{"compound": "Y4Ge2BrCl3", "space_group": "Cm, monoclinic", "method": "r²SCAN+D3(BJ)", "unit cell volume [Å³]": 539.7, "number of atoms in the cell": 20}
{"compound": "MgCl2", "space_group": "I-42d, tetragonal", "method": "r²SCAN+rVV10", "volume of the unit cell [Å³]": 318.7, "number of formula units Z": 4}
{"compound": "KCo2Sb2", "space_group": "I4/mmm", "method": "r2SCAN", "volume of the unit cell (10 atoms) [Å³]": 223.3}
{"compound": "Co2Sb2PS", "space_group": "Pm, monoclinic", "method": "PET-OMat-S (machine-learned potential)", "volume of the conventional unit cell (6 atoms) [Å³]": 101.9}